Simulation summary

According to r2SCAN+D4, lithium bismuth iodide (Li₅BiI₄) in P2₁/m, no. 11 has a net magnetic moment per formula unit of 0.00 μB.
According to PBE+U, silver chromium tantalum oxide (AgCrTaO₅) in C2/c, no. 15 (remark: another spin order may be lower) has a net magnetic moment per formula unit of 2.0 μB.